DFT results

r2SCAN gives hexagonal barium aluminate in P63 a cell volume V of 832.2 Å³, a number of atoms in the cell of 56 and a volume per atom of 14.86 Å³.
LDA gives zinc-blende CdSe in F-43m a unit cell volume of 222.0 Å³, a number of atoms in the cell of 8 and a volume per atom of 27.74 Å³.
PBEsol predicts that Hf6Zr8Pd7 in I4/mmm has a volume of the unit cell of 803.9 Å³, a number of formula units Z of 2 and a volume per atom of 19.14 Å³.
BLYP gives Li9Bi2Sb in Immm a cell volume V of 458.7 Å³ and a number of atoms in the cell of 24.
r2SCAN+U predicts that thallium nickelate in Pnma has a unit cell volume of 214.6 Å³, a number of atoms in the cell of 20 and a volume per atom of 10.73 Å³.
PET-OMAD-S (machine-learned potential) gives β-germanium nitride in P63/m a unit cell volume (Z = 2) of 173.1 Å³.
r2SCAN gives Zr2Mn3Ni in P63/mmc a unit cell volume (Z = 2) of 193.6 Å³ and a volume per atom of 16.13 Å³.
MACE-MPA-0 (machine-learned potential) predicts that SrCuAgSiSSe3 in P1 has a volume of the unit cell (8 atoms) of 186.3 Å³ and a volume per atom of 23.28 Å³.